{"compound": "La-Ga-Al compound LaGaAl3", "space_group": "I4mm", "method": "r²SCAN", "formation energy from the elements [eV per atom]": -0.5}
{"compound": "Sc-Sn compound Sc7Sn3", "space_group": "Immm", "method": "r²SCAN", "worst-axis ρ0λ [×10⁻¹⁶ Ω m²]": 46.7, "spin polarization of the current [%]": 8}
{"compound": "nickel tin germanide (Ni4Sn5Ge3)", "space_group": "P-43m", "method": "LDA", "remark": "doubtful", "average DOS within approximately ±0.4 eV of the Fermi level [states/eV per atom]": 0.355}
{"compound": "double perovskite Rb2NaInF6", "method": "r²SCAN shifted to the HSE06 gap", "static index of refraction (electronic only)": 1.44, "high-frequency dielectric constant": 2.09, "n(589 nm)": 1.45, "V-number": 95, "photon energy at which the direct absorption coefficient reaches 1 μm⁻¹ [eV]": 8.06, "calculated energy difference ΔE (absorption onset minus band gap) [eV]": 0.28}
{"compound": "lead sulfide (PbS2)", "space_group": "Pnnm", "method": "r²SCAN+SOC", "r2SCAN gap with SOC [eV]": 0.54}
{"compound": "barium tungsten fluoride (BaWF7)", "space_group": "P2_1/c", "method": "r²SCAN+U", "distance to the convex hull [meV atom⁻¹]": 89, "ρ [g/cc]": 5.45}
{"compound": "CaAg5SbO6", "space_group": "P-31c", "method": "r²SCAN", "zz component of the Ca electric-field-gradient tensor in its principal axis system [×10²¹ V/m²]": 3.35, "quadrupole asymmetry parameter for calcium": 0.00, "Ca quadrupolar coupling constant CQ (absolute value) [MHz]": 3.30, "highest pure quadrupole resonance frequency of calcium [MHz]": 0.708, "zz component of the Sb electric-field-gradient tensor in its principal axis system [×10²¹ V/m²]": -0.119, "quadrupole asymmetry parameter for antimony": 0.00}
{"compound": "barium gold gallium antimonide (Ba2Au4Ga3Sb)", "space_group": "P-4m2", "method": "r²SCAN", "interband contribution to ε2 at 3 eV": 7.9, "interband contribution to ε2 at 5 eV": 6.5}
{"compound": "SrMg2Ir", "space_group": "Cmcm", "system": "(001) surface, ending in Mg over SrIr", "method": "r²SCAN", "E_surf [J m-2]": 0.8}
{"compound": "Be2Ge2AsP3", "space_group": "C2", "method": "r²SCAN", "αe": 0.117, "electron polaron stabilization energy [meV]": 5.4, "Fröhlich polaron coupling constant for holes": 0.116, "hole polaron stabilization energy [meV]": 5.4, "⟨ħω_LO⟩ [meV]": 46}
{"compound": "rubidium sodium rhenium bromide (RbNaReBr6)", "space_group": "P-31c", "method": "r²SCAN+rVV10", "mean net atomic charge of Rb from Bader analysis [e]": 0.86, "mean net atomic charge of Na from Bader analysis [e]": 0.87, "mean net atomic charge of Re from Bader analysis [e]": 1.52, "mean net atomic charge of Br from Bader analysis [e]": -0.54}
{"compound": "strontium mercury arsenide (SrHg2As2)", "space_group": "R-3m", "method": "PET-MAD-S 1.6 (machine-learned potential)", "cell volume per atom [Å^3/atom]": 28}
{"compound": "iron hafnium chloride (FeHfCl6)", "space_group": "C2/c", "method": "r²SCAN+U+rVV10", "effective hole mass parallel to a [mₑ]": 6.8}
{"compound": "NpO(AsO4)", "space_group": "C2/c", "method": "r²SCAN", "distance to the convex hull [meV atom⁻¹]": 0.0, "cohesive energy Ec [eV per atom]": 5.35, "ρ [g/cc]": 5.79, "heat of formation with spin-orbit effects included [eV per atom]": -2.311}
{"compound": "RbIn(SeO4)2", "space_group": "R-3", "system": "at 300 K", "method": "r²SCAN", "median group velocity of heat-carrying phonons along the direction of highest thermal conductivity [km/s]": 1.5, "κ-weighted median phonon lifetime for transport along the most conductive direction [ps]": 3.0}
{"compound": "SrCaMgSbAs", "space_group": "Cmc2_1", "system": "C-for-As substitution", "method": "r²SCAN+rVV10 with HSE06 band edges", "FWHM at 300 K of the luminescence from electron capture by a centre of charge 0 [eV]": 0.32}
{"compound": "K2VBr4", "space_group": "Cmmm", "method": "r²SCAN+U+rVV10", "average QTAIM atomic volume of K [Å³]": 21.6, "average QTAIM atomic volume of V [Å³]": 13.0, "average QTAIM atomic volume of Br [Å³]": 38.8}
{"compound": "Cu2AlBSe4", "space_group": "I-4", "system": "Cu vacancy, site 2c at 0 0.5 0.25, in the growth that favours it most", "method": "r²SCAN with HSE06 band edges", "formation energy (charge 0, Fermi level at VBM) [eV]": 0.52, "formation energy (charge -1, Fermi level at VBM) [eV]": 0.62}
{"compound": "lanthanum copper sulfide (LaCuS2)", "space_group": "P2_1/c", "system": "(11-1) surface plane, S-terminated, with Cu beneath, from the bulk band edges", "method": "HSE", "E_vac − E_CBM [eV]": 3.3}
{"compound": "InOAt", "space_group": "Pmmn", "method": "r²SCAN+rVV10", "calculated monolayer bandgap Eg [eV]": 0.99, "calculated lowest single-layer direct bandgap [eV]": 1.42, "calculated single-layer band gap including spin-orbit interaction [eV]": 0.80}
{"compound": "MnIr (101) (P4/mmm)/Al2O3 (01-12) (R-3c), lattice match 2", "method": "r²SCAN+rVV10 with HSE06 band edges", "remark": "this method failed a lab check: a barrier's change between two metals on one substrate", "n-type Schottky barrier [eV]": 4.04, "p-type Schottky barrier [eV]": 4.15}
{"compound": "ilmenite-type NaMnCl3", "method": "r²SCAN+U and HSE06", "high-frequency dielectric constant": 2.79, "ε_ionic": 3.93, "real part of the refractive index": 1.67, "birefringence magnitude": 0.038, "optical reflectivity at photon energies below Eg": 0.063, "electronic contribution to the polarizability [Å³ per formula unit]": 10.5}
{"compound": "Sr2CaSSe2", "space_group": "C2/c", "method": "GGA-PBEsol", "formation energy from the elements [eV per atom]": -2.1}
{"compound": "vacancy-ordered double perovskite K2SnBr6", "space_group": "Fm-3m", "system": "(311) surface plane, terminated by Br (out of KBr3), with KBr2 (out of KBr3) and Sn beneath", "method": "r²SCAN+rVV10", "height of occupied surface states above the valence-band maximum (VBM) [eV]": 0.17, "isotropic surface stress f (tensile positive) [N/m]": -0.1}